First-principles data

r²SCAN+rVV10 with HSE06 band edges run on Fm-3m NbN(100) on P-3m1 HfS2(0001) (remark: this method failed a lab check: a barrier's change between two metals on one substrate) finished: n-type barrier height = 0.218 eV, p-type barrier height = 1.63 eV
r²SCAN+rVV10 with HSE06 band edges run on Fm-3m CoSi2(110) on P21/c Ba2TiO4(10-1) (remark: this method failed a lab check: a barrier's change between two metals on one substrate) finished: n-type barrier height = 2.09 eV, p-type barrier height = 3.67 eV
r²SCAN+rVV10 with HSE06 band edges run on Fm-3m TiN(100) on P213 FeSi(100) (remark: this method failed a lab check: a barrier's change between two metals on one substrate) finished: n-type barrier height = 0.801 eV, p-type barrier height = 0.655 eV
r²SCAN with HSE06 band edges run on MoN on an AlAs(001) substrate (remark: this method failed a lab check: a barrier's change between two contacts on one III–V crystal; this method failed a lab check: a barrier's change between two nitrides or other such compounds on Si or Ge) finished: n-type barrier height = 1.20 eV, p-type barrier height = 0.79 eV
r²SCAN+rVV10 with HSE06 band edges run on WC(10-10)/Si3Ge(210) [diamond structure (310)] Schottky contact (remark: this method failed a lab check: a barrier's change between two metals on one substrate) finished: n-type barrier height = 0.288 eV, p-type barrier height = 0.537 eV
r²SCAN with HSE06 band edges run on La5Si3 on a Si(111) substrate, with Li segregated at the interface (remark: this method failed its lab check) finished: n-type barrier height = 0.39 eV, p-type barrier height = 0.73 eV
r²SCAN+rVV10 with HSE06 band edges run on β-gallia-type Ga2O3(010) with an Ir(001) overlayer finished: n-type barrier height = 1.05 eV [lab value: Ir on Ga2O3 (β): Schottky barrier for electrons 1.29 eV (n-type, e-beam evaporated contact, ideality factor 1.45, I-V)]
r²SCAN with hybrid band edges run on amorphous Zr0.7La0.3O1.85 on 4H-SiC (remark: a learned potential made the glass; this method failed a lab check: barrier for electrons) finished: electron injection barrier = 0.182 eV
r²SCAN+rVV10 with HSE06 band edges run on Fm-3m Co2FeAl(100) on P4/nmm LaOCl(001) (remark: this method failed a lab check: a barrier's change between two metals on one substrate) finished: n-type barrier height = 1.61 eV, p-type barrier height = 3.99 eV
r²SCAN+rVV10 with HSE06 band edges run on β-silicon nitride-type Si3N4(0001) with a Rh(001) overlayer finished: n-type barrier height = 4.18 eV
r²SCAN+rVV10 with HSE06 band edges run on Ti5Al2C3(0001)/MgSe(100) Schottky contact (remark: this method failed a lab check: a barrier's change between two metals on one substrate) finished: n-type barrier height = -0.35 eV, p-type barrier height = 2.88 eV
r²SCAN+rVV10 with HSE06 band edges run on ZrN(100) contact to monolayer ZrS3 (remark: the sheet didn't stay whole; this method failed a lab check: a barrier's change between two contacts, against spectra) finished: n-type barrier height = 0.328 eV, p-type barrier height = 1.696 eV
r²SCAN with HSE06 band edges run on Ho on InAs(001) (remark: this method failed a lab check: a barrier's change between two contacts on one III–V crystal; this method failed a lab check: a barrier's change between two nitrides or other such compounds on Si or Ge; 4f levels left out) finished: n-type barrier height = -0.416 eV, p-type barrier height = 0.665 eV
r²SCAN+rVV10 with HSE06 band edges run on Fm-3m LaMg3(110) on Fm-3m MgO(100) (remark: this method failed a lab check: a barrier's change between two metals on one substrate) finished: n-type barrier height = 2.39 eV, p-type barrier height = 4.31 eV
r²SCAN+rVV10 with HSE06 band edges run on WB2(0001)/InGaO3(0001) Schottky contact (remark: this method failed a lab check: a barrier's change between two metals on one substrate) finished: n-type barrier height = -0.18 eV, p-type barrier height = 3.48 eV
r²SCAN with HSE06 band edges run on Mo2N on SiGe(001) (remark: this method failed its lab check) finished: n-type barrier height = 0.71 eV, p-type barrier height = 0.32 eV
r²SCAN+rVV10 with HSE06 band edges run on NdPt2(110)/CdF2(110) Schottky contact (remark: this method failed a lab check: a barrier's change between two metals on one substrate; 4f levels left out) finished: n-type barrier height = 0.242 eV, p-type barrier height = 4.98 eV
r²SCAN with HSE06 band edges run on V2AlC on a Ge(001) substrate (remark: this method failed its lab check) finished: n-type barrier height = 0.55 eV, p-type barrier height = 0.10 eV
r²SCAN+rVV10 with HSE06 band edges run on LaRh(010)/BaS3(100) Schottky contact (remark: this method failed a lab check: a barrier's change between two metals on one substrate) finished: n-type barrier height = 0.91 eV, p-type barrier height = 1.54 eV
r²SCAN+rVV10 with HSE06 band edges run on corundum-type Ga2O3(11−20) with a Cr(110) overlayer finished: n-type barrier height = 0.00 eV
r²SCAN with HSE06 band edges run on RhSn2 on ZnTe(110) (remark: this method failed its lab check) finished: n-type barrier height = 1.21 eV, p-type barrier height = 0.75 eV
r²SCAN with HSE06 band edges run on BaGe on Ge(111) finished: n-type barrier height = 0.68 eV, p-type barrier height = -0.03 eV
r²SCAN+rVV10 with HSE06 band edges run on Ba3SnO(100)/Ba2HfS4(001) Schottky contact (remark: this method failed a lab check: a barrier's change between two metals on one substrate) finished: n-type barrier height = -0.962 eV, p-type barrier height = 2.59 eV
r²SCAN+rVV10 with HSE06 band edges run on CaAg(010)/Mg2Ge(111) Schottky contact (remark: this method failed a lab check: a barrier's change between two metals on one substrate) finished: n-type barrier height = -0.0641 eV, p-type barrier height = 0.485 eV
r²SCAN+rVV10 with HSE06 band edges run on CaO(001) with a Pt(111) overlayer finished: n-type barrier height = 3.35 eV
r²SCAN with HSE06 band edges run on ScZn on a Si(110) substrate (remark: this method failed its lab check) finished: n-type barrier height = 0.17 eV, p-type barrier height = 0.95 eV
r²SCAN+rVV10 with HSE06 band edges run on CuS2(100)/LaOCl(001) Schottky contact (remark: this method failed a lab check: a barrier's change between two metals on one substrate) finished: n-type barrier height = 3.02 eV, p-type barrier height = 2.58 eV
r²SCAN+rVV10 with HSE06 band edges run on Pb(110) contact to monolayer MoS2 (remark: this method failed a lab check: a barrier's change between two contacts, against spectra) finished: n-type barrier height = 0.285 eV, p-type barrier height = 1.793 eV
r²SCAN+rVV10 with HSE06 band edges run on Fm-3m ZrB12(111) on P-1 CaGe2O5(010) (remark: this method failed a lab check: a barrier's change between two metals on one substrate) finished: n-type barrier height = 0.82 eV, p-type barrier height = 3.85 eV
r²SCAN with HSE06 band edges run on ZrVSi on a c-BN(110) substrate (remark: this method failed its lab check) finished: n-type barrier height = 2.59 eV, p-type barrier height = 3.19 eV
r²SCAN+rVV10 with HSE06 band edges run on Mo(110)/Ag2BaSnSe4(100) Schottky contact (remark: this method failed a lab check: a barrier's change between two metals on one substrate) finished: n-type barrier height = 0.977 eV, p-type barrier height = -0.105 eV
r²SCAN with HSE06 band edges run on Pt3Si on a 4H-SiC(0001) substrate (remark: this method failed its lab check) finished: n-type barrier height = 1.82 eV, p-type barrier height = 1.31 eV